Computed values

With r²SCAN+SOC, we obtain for Zn7Sb (space group P-6m2) a heat of formation of 0.2 eV per atom.
Calculations on MgLa2FeO6 (space group R-3) with DFT-r2SCAN (remark: doubtful) yield a heat of formation of -2.9 eV per atom.
With DFT-r2SCAN, we obtain for Ca3Ni6Ge2 (space group Im-3m) a heat of formation of -0.3 eV per atom.
Calculations on VAu4 (space group I4/m) with DFT-r2SCAN yield a heat of formation of -0.1 eV per atom.
With DFT-r2SCAN, we obtain for Pd8GaAs2 (space group Immm) a heat of formation of -0.4 eV per atom.
Calculations on half-Heusler LiMgN with MACE-MPA-0 (machine-learned potential) yield a heat of formation of -0.7 eV per atom.
With SOGGA, we obtain for Zr2Co2Al (space group P4/mbm) (remark: doubtful: it includes the strain energy of another functional's geometry) a heat of formation of -0.4 eV per atom.
Calculations on Sc2Zr3Sb3 (space group P6_3/mcm) with DFT-r2SCAN yield a heat of formation of -0.8 eV per atom.
Calculations on cubic KSbF6 with DFT-r2SCAN yield a heat of formation of -2.8 eV per atom.
Calculations on SrNi2As2 (space group I4/mmm) with DFT-r2SCAN yield a heat of formation of -0.7 eV per atom.
With r²SCAN+rVV10, we obtain for AlHS (space group Pnnm) a heat of formation of -0.7 eV per atom.
Calculations on CuAl2-type Fe2B with DFT-r2SCAN yield a heat of formation of -0.2 eV per atom. In experiments on it, the formation enthalpy is -71.13 kJ/mol (298 K).
With DFT-r2SCAN, we obtain for La2Pt6AlSi (space group Pmmn) a heat of formation of -1.1 eV per atom.
With r²SCAN+rVV10, we obtain for ordered Sn0.75Ge0.25Se (space group Pm) a heat of formation of -0.4 eV per atom.
With DFT-r2SCAN, we obtain for MnFeAl2 (space group P4/mmm) a heat of formation of -0.3 eV per atom.
Calculations on Mg3PdIn2 (space group Cmmm) with DFT-r2SCAN yield a heat of formation of -0.3 eV per atom.
Calculations on Rb2ZnSiTe4 (space group I-42m) with r²SCAN+rVV10 yield a heat of formation of -0.7 eV per atom.
With DFT-r2SCAN, we obtain for CrPd4Au2 (space group P1) a heat of formation of -0.1 eV per atom.
With r²SCAN+rVV10, we obtain for Ra2BiI (space group R-3m) a heat of formation of -1.5 eV per atom.
Calculations on PbLaO2F (space group P2_1/m) with SevenNet-0 (machine-learned potential) yield a heat of formation of -2.7 eV per atom.
Calculations on Ba3PdSi5 (space group P-62m) with r²SCAN+rVV10 yield a heat of formation of -0.6 eV per atom.
With DFT-r2SCAN, we obtain for SrSnSe2F (space group P4/nmm) a heat of formation of -1.9 eV per atom.
Calculations on HfIrGa5 (space group P4/mmm) with DFT-r2SCAN yield a heat of formation of -0.4 eV per atom.
Calculations on Sc4Bi3Te (space group P6_3/mmc) with r²SCAN+rVV10 yield a heat of formation of -1.0 eV per atom.
With DFT-r2SCAN, we obtain for Rb2CuRhCl6 (space group Fm-3m) a heat of formation of -1.4 eV per atom.
With DFT-r2SCAN, we obtain for YScAg3 (space group Cmcm) a heat of formation of -0.3 eV per atom.
With DFT-r2SCAN, we obtain for SrSnF6 (space group P312) a heat of formation of -3.3 eV per atom.
Calculations on CaFe2O4-type SrIn2O4 with vdW-DF3-opt2 yield a heat of formation of -2.2 eV per atom.
With HSE06+D3, we obtain for Cd4P2I3 (space group Pbca) a heat of formation of -0.4 eV per atom.
Calculations on Tm5Pt3 (space group P6_3/mcm) with DFT-r2SCAN yield a heat of formation of -1.2 eV per atom.
Calculations on Ti4N (space group Pm-3m) with DFT-PBEsol yield a heat of formation of -0.8 eV per atom.
With r²SCAN+rVV10, we obtain for NaPbSI (space group R3m) a heat of formation of -1.0 eV per atom.